## Rh3Co4 (space group R3m), (11-20) surface, 3.9 Å film
PBEsol+DMFT results
electronic specific heat coefficient Cel/T: 155.12 mJ/(mol K²)

## Sc4Rh7Si6 (space group Im-3m, #229)
r2SCAN results
energy above the hull (EAH): 0.0 meV/atom
cohesive energy per atom: 5.95 eV atom⁻¹
DOS at the Fermi level: 0.47 per eV per atom
γ_band: 19.0 mJ/(mol K²)
ρ_calc: 6.93 g/cc

## VW5Mo2 (space group I4/mmm)
r2SCAN results
energy above the hull (EAH): 11 meV/atom
cohesive energy per atom: 7.02 eV atom⁻¹
DOS at the Fermi level: 0.43 per eV per atom
γ_band: 8.08 mJ/(mol K²)
ρ_calc: 15.58 g/cc
formation energy per atom including spin-orbit coupling: -0.042 eV atom⁻¹

## LiInSbS4 (space group Imma, #74)
r2SCAN results
energy above the hull (EAH): 52 meV/atom
cohesive energy per atom: 3.32 eV atom⁻¹
DOS at the Fermi level: 0.38 per eV per atom
γ_band: 6.23 mJ/(mol K²)
ρ_calc: 3.95 g/cc
formation energy per atom including spin-orbit coupling: -0.699 eV atom⁻¹

## Sr4CuFe3O12 (space group Im-3m, #229)
r2SCAN+U results
energy above the hull (EAH): 41 meV/atom
DOS at the Fermi level: 0.33 per eV per atom
γ_band: 15.6 mJ/(mol K²)
ρ_calc: 5.64 g/cc

## Fe3Al with platinum occupying 2 out of 15 iron sites
r2SCAN results
volume change on formation from the elements: -5.28 %
formation enthalpy ΔHf: -0.2924 eV/atom
E_hull (compound itself excluded from the hull): 0.0353 eV/atom

## Cu2TiIn (space group P63/mmc)
r2SCAN results
energy above the hull (EAH): 48 meV/atom
cohesive energy per atom: 3.83 eV atom⁻¹
DOS at the Fermi level: 0.40 per eV per atom
γ_band: 3.80 mJ/(mol K²)
ρ_calc: 7.80 g/cc

## Sb2Se3 (space group C2/m, #12)
r2SCAN+rVV10 results
S_vib(50 K): 40.0 J/(mol K)
S_vib(100 K): 96.0 J/(mol K)
S_vib(200 K): 171.5 J/(mol K)
S_vib(298 K): 219.5 J/(mol K)
S_vib(600 K): 305.0 J/(mol K)
S_vib(1000 K): 368.5 J/(mol K)
observed: Sb2Se3 (Pnma): standard entropy 50.5 cal/(mol K) (298 K)

## Zr2AgAu2 (space group P4/mbm, #127)
r2SCAN results
energy above the hull (EAH): 64 meV/atom
cohesive energy per atom: 4.63 eV atom⁻¹
DOS at the Fermi level: 0.62 per eV per atom
γ_band: 7.25 mJ/(mol K²)
ρ_calc: 11.34 g/cc
formation energy per atom including spin-orbit coupling: -0.458 eV atom⁻¹

## Zr2NiSi3 (space group P63/mmc)
PBEsol+DMFT results
electronic specific heat coefficient Cel/T: 5.538 mJ/(mol K²)

## TaFe5 (space group F-43m)
r2SCAN results
energy above the hull (EAH): 0.0 meV/atom
cohesive energy per atom: 5.26 eV atom⁻¹
DOS at the Fermi level: 0.58 per eV per atom
γ_band: 8.16 mJ/(mol K²)
ρ_calc: 9.98 g/cc
formation energy per atom including spin-orbit coupling: -0.044 eV atom⁻¹

## La2NiGa6 (space group Fm-3m, #225)
r2SCAN results
energy above the hull (EAH): 75 meV/atom
cohesive energy per atom: 3.89 eV atom⁻¹
DOS at the Fermi level: 0.34 per eV per atom
γ_band: 7.20 mJ/(mol K²)
ρ_calc: 7.09 g/cc

## Hf5N4 (space group I4/m, #87)
r2SCAN results
energy above the hull (EAH): 43 meV/atom
cohesive energy per atom: 7.37 eV atom⁻¹
DOS at the Fermi level: 0.44 per eV per atom
γ_band: 9.27 mJ/(mol K²)
ρ_calc: 13.62 g/cc
formation energy per atom including spin-orbit coupling: -1.700 eV atom⁻¹

## Na4MnO4 (space group P-1, #2)
harmonic phonons (r2SCAN+U, with PBEsol+U's Born charges) results
ratio of upper to lower edge of the lowest phonon band gap (r2SCAN+U, 1 if no gap): 1.03
r2SCAN+U ZPE: 54.1 meV/atom
S_vib (298 K, r2SCAN+U): 207.9 J/(mol K)
phonon heat capacity at 298 K in the harmonic approximation (r2SCAN+U): 186.3 J/(mol K)

## CaGa2Te4 (space group Cccm, #66)
r2SCAN+rVV10 results
heat capacity at constant volume (50 K): 81.2 J/(mol K)
heat capacity at constant volume (100 K): 133.7 J/(mol K)
heat capacity at constant volume (200 K): 161.7 J/(mol K)
heat capacity at constant volume (298 K): 168.7 J/(mol K)
heat capacity at constant volume (600 K): 172.9 J/(mol K)
heat capacity at constant volume (1000 K): 174.3 J/(mol K)

## Sr4Th3UN8 (space group R-3m, #166)
r2SCAN results
energy above the hull (EAH): 9 meV/atom
cohesive energy per atom: 5.80 eV atom⁻¹
DOS at the Fermi level: 0.32 per eV per atom
γ_band: 12.0 mJ/(mol K²)
ρ_calc: 8.18 g/cc
formation energy per atom including spin-orbit coupling: -1.509 eV atom⁻¹

## MnAu4 (space group I4/m, #87)
r2SCAN results
heat capacity at constant volume (50 K): 68.5 J/(mol K)
heat capacity at constant volume (100 K): 104.0 J/(mol K)
heat capacity at constant volume (200 K): 119.0 J/(mol K)
heat capacity at constant volume (298 K): 122.0 J/(mol K)
heat capacity at constant volume (600 K): 124.0 J/(mol K)
heat capacity at constant volume (1000 K): 124.5 J/(mol K)

## Ti2Ni9In (space group P4/mmm, #123)
r2SCAN results
energy above the hull (EAH): 18 meV/atom
cohesive energy per atom: 4.80 eV atom⁻¹
DOS at the Fermi level: 0.49 per eV per atom
γ_band: 13.8 mJ/(mol K²)
ρ_calc: 8.68 g/cc

## SnSe (space group P63/mmc)
r2SCAN+rVV10 results
energy above the hull (EAH): 117 meV/atom
cohesive energy per atom: 3.45 eV atom⁻¹
DOS at the Fermi level: 0.17 per eV per atom
γ_band: 0.82 mJ/(mol K²)
ρ_calc: 6.05 g/cc
formation energy per atom including spin-orbit coupling: -0.351 eV atom⁻¹
observed: SnSe (Pnma): cohesive energy 619 kJ/mol (heats of formation), density 6.179 g/cm³, formation enthalpy -88.7 kJ/mol, or -0.46 eV/atom (298.15 K)

## La4Ru2Cu (space group Cm, #8)
r2SCAN results
energy above the hull (EAH): 75 meV/atom
cohesive energy per atom: 4.81 eV atom⁻¹
DOS at the Fermi level: 0.66 per eV per atom
γ_band: 10.85 mJ/(mol K²)
ρ_calc: 7.14 g/cc

## MgRuIn2 (space group Cmcm)
r2SCAN results
energy above the hull (EAH): 81 meV/atom
cohesive energy per atom: 3.32 eV atom⁻¹
DOS at the Fermi level: 0.25 per eV per atom
γ_band: 2.36 mJ/(mol K²)
ρ_calc: 7.52 g/cc

## BaCuAuSn2 (space group I-4m2)
r2SCAN results
energy above the hull (EAH): 65 meV/atom
cohesive energy per atom: 3.65 eV atom⁻¹
DOS at the Fermi level: 0.36 per eV per atom
γ_band: 4.30 mJ/(mol K²)
ρ_calc: 8.29 g/cc
formation energy per atom including spin-orbit coupling: -0.480 eV atom⁻¹

## RhPtZnAl (space group P4mm, #99)
r2SCAN results
energy above the hull (EAH): 36 meV/atom
cohesive energy per atom: 4.91 eV atom⁻¹
DOS at the Fermi level: 0.28 per eV per atom
γ_band: 2.60 mJ/(mol K²)
ρ_calc: 11.84 g/cc
formation energy per atom including spin-orbit coupling: -0.848 eV atom⁻¹

## Co3Si5 (space group R-3m, #166)
PET-MAD, harmonic, at constant volume, on a structure that the potential relaxed and DFT didn't results
constant-volume heat capacity CV at 298 K (MLIP, harmonic approximation): 169.6 J/(mol K)

## amorphous Co76P24
r2SCAN results
remark: a learned potential made the glass
S_vib at room temperature: 3.28 k_B per atom
zero-point energy: 42.0 meV/atom

## BaAg2Zn2 (space group I4/mmm, #139)
r2SCAN results
energy above the hull (EAH): 46 meV/atom
cohesive energy per atom: 2.35 eV atom⁻¹
DOS at the Fermi level: 0.42 per eV per atom
γ_band: 4.90 mJ/(mol K²)
ρ_calc: 6.94 g/cc

## KMnBr3 (space group Pnma, #62)
r2SCAN+U+rVV10 results
heat capacity at constant volume (50 K): 62.0 J/(mol K)
heat capacity at constant volume (100 K): 100.5 J/(mol K)
heat capacity at constant volume (200 K): 117.5 J/(mol K)
heat capacity at constant volume (298 K): 121.5 J/(mol K)
heat capacity at constant volume (600 K): 124.0 J/(mol K)
heat capacity at constant volume (1000 K): 124.5 J/(mol K)

## Y4PSe2 (space group R-3m, #166)
r2SCAN+rVV10 results
energy above the hull (EAH): 19 meV/atom
cohesive energy per atom: 5.52 eV atom⁻¹
DOS at the Fermi level: 0.38 per eV per atom
γ_band: 6.30 mJ/(mol K²)
ρ_calc: 5.11 g/cc

## TiRe2 (space group I4/mmm, #139)
r2SCAN+DMFT at 600 K with a fixed double counting results
smaller of the magnetic-ion shares of the valence and conduction band edge states in DMFT, taken as 0 when no gap exists or a wide band sets it: 0.00 %
electronic heat capacity coefficient by DMFT: 3.66 mJ/(mol K²)

## SrCuPuS4 (space group P21/m)
r2SCAN results
energy above the hull (EAH): 40 meV/atom
cohesive energy per atom: 4.51 eV atom⁻¹
DOS at the Fermi level: 0.34 per eV per atom
γ_band: 5.67 mJ/(mol K²)
ρ_calc: 5.82 g/cc
formation energy per atom including spin-orbit coupling: -1.551 eV atom⁻¹

## non-crystalline Fe60Co27Ta7B6
r2SCAN results
remark: a learned potential made the glass
S_vib at room temperature: 3.46 k_B per atom
zero-point energy: 39.4 meV/atom

## rutile HfO2 (space group P42/mnm)
PBEsol results
orientation-averaged linear thermal expansion coefficient αL(300 K): 2.468 ppm/K
thermodynamic Grüneisen parameter γth at room temperature: 0.646
Cp (300 K): 57.78 J/(mol K)
entropy at 298.15 K: 60.84 J/(mol K)
observed: HfO2 (monoclinic, P21/c): linear thermal expansion coefficient 5.8 10⁻⁶/K (ceramic, mean up to the upper temperature); HfO2 (phase not stated): heat capacity 58.99 J/(mol K) (298 K), standard entropy 59.3 J/(mol K) (298 K)